InGeO<sub>3</sub> [P-31m, no. 162] was studied in r²SCAN, where its total moment μ<sub>tot</sub> equals 0.00 μB per formula unit.
Fe<sub>2</sub>RbS<sub>3</sub> [Cmcm, no. 63] was studied in r²SCAN, where its total moment μ<sub>tot</sub> equals 0.00 μB per formula unit.
MgCuP<sub>2</sub>O<sub>7</sub> [P2<sub>1</sub>/c, no. 14] was studied in r²SCAN+U, where its total moment μ<sub>tot</sub> equals 0.00 μB per formula unit.
Within r²SCAN, CaSr<sub>4</sub>Si<sub>2</sub> [P6<sub>3</sub>/mmc, no. 194] is found to have a total moment μ<sub>tot</sub> of 0.00 μB per formula unit.
PbI<sub>2</sub> [Fm-3m, no. 225] was studied in GGA-PBE, where its total moment μ<sub>tot</sub> equals 0.00 μB per formula unit.
MoBaP<sub>2</sub>O<sub>8</sub> [C2/m, no. 12] was studied in GGA-PBE (remark: other calculations of this phase find no net moment), where its total moment μ<sub>tot</sub> equals 2.00 μB per formula unit.
Ni<sub>8</sub>AuCoV<sub>2</sub> [P-4m2, no. 115] was studied in r²SCAN (remark: doubtful; another spin order may be lower), where its total moment μ<sub>tot</sub> equals 1.99 μB per formula unit.
SrAl2Ge2 [P-3m1] was studied in r²SCAN, where its total moment μ<sub>tot</sub> equals 0.00 μB per formula unit.
Within optB88-vdW, CoNb<sub>2</sub> [Fmmm, no. 69] is found to have a total moment μ<sub>tot</sub> of 0.16 μB per formula unit.
Within PBE+U, CrCo<sub>4</sub>SbO<sub>8</sub> [C2/m, no. 12] (remark: another spin order may be lower) is found to have a total moment μ<sub>tot</sub> of 3.00 μB per formula unit.
Within r²SCAN, Li2Ni4TiO8 [P-1] is found to have a total moment μ<sub>tot</sub> of 2.00 μB per formula unit.
Ru<sub>2</sub>MnSb [R-3m, no. 166] was studied in N12, where its total moment μ<sub>tot</sub> equals 0.00 μB per formula unit.
Within r²SCAN, Fe<sub>3</sub>AsO<sub>7</sub> [R3m, no. 160] is found to have a total moment μ<sub>tot</sub> of 0.00 μB per formula unit.
Within r²SCAN, Sn<sub>3</sub>HfBi<sub>4</sub>Ba<sub>4</sub>K<sub>4</sub>O<sub>24</sub> [I-42m, no. 121] is found to have a total moment μ<sub>tot</sub> of 0.00 μB per formula unit.
CuPdMg<sub>3</sub> [P2<sub>1</sub>3, no. 198] was studied in r²SCAN+rVV10, where its total moment μ<sub>tot</sub> equals 0.00 μB per formula unit.
IrCu [R-3m] was studied in r²SCAN (remark: the magnetic order is undecided), where its total moment μ<sub>tot</sub> equals 0.3 μB per formula unit.
Co4Al3Si [Im-3m] was studied in GGA-PBEsol (remark: other calculations of this phase find no net moment), where its total moment μ<sub>tot</sub> equals 1.30 μB per formula unit.
Within GGA-PBE, LaB<sub>3</sub>O<sub>6</sub> [Cccm, no. 66] is found to have a total moment μ<sub>tot</sub> of 0.00 μB per formula unit.
Within GGA-PBE, PdPt2Ni12 [C2/m] (remark: another spin order may be lower) is found to have a total moment μ<sub>tot</sub> of 8.88 μB per formula unit.
Within HSE06+D3, HfSi2N4 [R-3m] is found to have a total moment μ<sub>tot</sub> of 0.00 μB per formula unit.
Within r²SCAN+U, Mn<sub>2</sub>F<sub>5</sub> [C222<sub>1</sub>, no. 20] (remark: the magnetic order is undecided) is found to have a total moment μ<sub>tot</sub> of 0.00 μB per formula unit.
Within HSE03, Sn<sub>2</sub>GaCuO<sub>6</sub> [Pmm2, no. 25] is found to have a total moment μ<sub>tot</sub> of 0.07 μB per formula unit.
Within r²SCAN+rVV10, Ba4Cr2US9 [P321] is found to have a total moment μ<sub>tot</sub> of 0.00 μB per formula unit.
Within HSE06+D3, CdAlSbTe [R3m] is found to have a total moment μ<sub>tot</sub> of 0.00 μB per formula unit.
Sr2MgOsO6 [I4/m] was studied in r²SCAN, where its total moment μ<sub>tot</sub> equals 2.0 μB per formula unit.
Within r²SCAN+rVV10, GaInS<sub>3</sub> [Cc, no. 9] is found to have a total moment μ<sub>tot</sub> of 0.00 μB per formula unit.
Fe<sub>8</sub>NbZr<sub>2</sub>Y [P-4m2, no. 115] was studied in r²SCAN+rVV10, where its total moment μ<sub>tot</sub> equals 14.44 μB per formula unit.
Fe<sub>2</sub>O<sub>3</sub> [P-6m2, no. 187] was studied in r²SCAN+U, where its total moment μ<sub>tot</sub> equals 0.00 μB per formula unit.
Within r²SCAN, PdCu2Zn [P4/mmm] is found to have a total moment μ<sub>tot</sub> of 0.00 μB per formula unit.
OsTcHf<sub>2</sub> [Fm-3m, no. 225] was studied in GGA-PBEsol, where its total moment μ<sub>tot</sub> equals 0.00 μB per formula unit.
Within r²SCAN, Ni<sub>5</sub>CoTi<sub>2</sub> [Cmcm, no. 63] is found to have a total moment μ<sub>tot</sub> of 0.82 μB per formula unit.
Within RPBE, In<sub>3</sub>Gd [Pm-3m, no. 221] (remark: in its own antiferromagnetic order) is found to have a total moment μ<sub>tot</sub> of 0.00 μB per formula unit.